First-principles data

When cubic perovskite strontium metagermanate is calculated with HSE06 hybrid DFT, the unit-cell volume is 54.75 Å³ and the number of formula units Z is 1.

We ran r2SCAN meta-GGA on MgIn$_9$Ga$_2$ (P4/mmm, #123) and found that its unit-cell volume is 291.7 Å³, its number of formula units Z is 1 and its volume per atom is 24.31 Å³.

When LaTiVO$_6$ (Cm, #8) is calculated with r2SCAN meta-GGA, the unit-cell volume (18 atoms) is 234.9 Å³.

When Co(IO$_3$)$_4$ (P2$_1$, #4) is calculated with r²SCAN+U, the unit-cell volume (Z = 2) is 495.4 Å³.

We ran DFT (PBE) on CsRbPtCl$_6$ (F$\bar{4}$3m, #216) and found that its unit-cell volume is 1126 Å³ and its number of formula units Z is 4.

We ran HSE06+D3 on HgI (I4/mmm) and found that its unit-cell volume (8 atoms) is 298.2 Å³.

When Zr$_2$PtNiSn$_2$ (R3m, #160) is calculated with MACE-MPA-0 (machine-learned potential), the unit-cell volume (hexagonal axes) is 370.9 Å³, the number of atoms in the cell is 18 and the volume per atom is 20.60 Å³.

We ran PBE0 on Ba(N$_3$)$_2$ (barium diazide) (P2$_1$/m, #11) and found that its unit-cell volume (Z = 2) is 230.4 Å³.

When LaSc7In8F48 (R-3) is calculated with DFT (PBEsol), the unit-cell volume (hexagonal axes) is 3185 Å³ and the number of formula units Z is 3.

When USbS4 (P2/m) is calculated with r²SCAN+rVV10, the unit-cell volume (6 atoms) is 156.9 Å³ and the volume per atom is 26.15 Å³.

We ran r²SCAN+rVV10 on GeSeS3 (C2221) and found that its unit-cell volume (20 atoms) is 514.0 Å³.

We ran r²SCAN+D3(BJ) on CSe$_2$ (carbon diselenide) (Cmce, #64) and found that its unit-cell volume (12 atoms) is 346.7 Å³.

When NiAg$_3$Cu$_4$ (Cm, #8) is calculated with DFT (PBEsol), the unit-cell volume (16 atoms) is 213.8 Å³.

We ran DFT (PBEsol) on LaRh (Cmcm, #63) and found that its unit-cell volume is 180.9 Å³, its number of atoms in the cell is 8 and its volume per atom is 22.61 Å³.

We ran r²SCAN+rVV10 on BaAgAsS$_3$ (P2$_1$/c, #14) and found that its unit-cell volume is 587.0 Å³ and its number of formula units Z is 4.

We ran PET-OMat-S (machine-learned potential) on ScGe$_2$SbSe$_2$S$_3$ (Cm, #8) and found that its unit-cell volume is 443.1 Å³ and its number of formula units Z is 2.

We ran DFT (PBEsol) on AgInTe$_2$ (silver indium ditelluride) (P2$_1$, #4) and found that its unit-cell volume is 530.4 Å³ and its number of formula units Z is 4.

We ran r2SCAN meta-GGA on Ti$_4$C$_2$GeSn (P$\bar{6}$m2, #187) and found that its unit-cell volume is 112.7 Å³ and its number of formula units Z is 1.

We ran MACE-MPA-0 (machine-learned potential) on Ba$_2$MgAs$_2$ (Cmc2$_1$, #36) and found that its unit-cell volume is 665.8 Å³ and its number of atoms in the cell is 20.

When HfIrIn$_5$ (P4/mmm, #123) is calculated with HISS, the unit-cell volume is 149.6 Å³, the number of atoms in the cell is 7 and the volume per atom is 21.37 Å³.

When La$_4$S$_4$TeSe (C2/m, #12) is calculated with DFT (PBEsol), the unit-cell volume (20 atoms) is 669.9 Å³.

When ordered MgTe$_{0.2}$Se$_{0.8}$ (I4/mmm, #139) is calculated with r2SCAN meta-GGA, the unit-cell volume is 434.8 Å³ and the number of atoms in the cell is 20.

When Mn$_2$IrCo$_2$PtAl$_2$ (P$\bar{4}$m2, #115) is calculated with HSE06 hybrid DFT, the unit-cell volume (8 atoms) is 107.9 Å³.

We ran DFT (PBE) on monoclinic lanthanum orthoniobate and found that its unit-cell volume (Z = 4) is 346.5 Å³.

When AlVO3 (C2/c) is calculated with r²SCAN+U, the unit-cell volume (Z = 8) is 413.6 Å³.

We ran r2SCAN meta-GGA on MnFe$_3$Ag$_2$Al$_6$ (I4mm, #107) (remark: doubtful) and found that its unit-cell volume (24 atoms) is 331.2 Å³ and its volume per atom is 13.80 Å³.

We ran r²SCAN+rVV10 on ordered In$_{0.5}$Ga$_{0.5}$S (Pmn2$_1$, #31) and found that its unit-cell volume is 175.7 Å³ and its number of atoms in the cell is 8.

When Hf2AuCu (P4/mmm) is calculated with DFT (PBEsol), the unit-cell volume is 70.53 Å³ and the number of formula units Z is 1.

We ran optB86b-vdW on SbSe$_2$ (C2/m, #12) and found that its unit-cell volume (Z = 8) is 649.0 Å³ and its volume per atom is 27.04 Å³.

When La$_4$RuSn$_2$ (C2/m, #12) is calculated with r2SCAN meta-GGA, the unit-cell volume (14 atoms) is 432.9 Å³.

We ran r2SCAN meta-GGA on CaMg$_{15}$B$_{144}$N$_{16}$ (R3m, #160) and found that its unit-cell volume (hexagonal axes, 528 atoms) is 4166 Å³ and its volume per atom is 7.890 Å³.

We ran r2SCAN meta-GGA on MgNb$_2$S$_4$ (Pm, #6) and found that its unit-cell volume (Z = 1) is 126.6 Å³.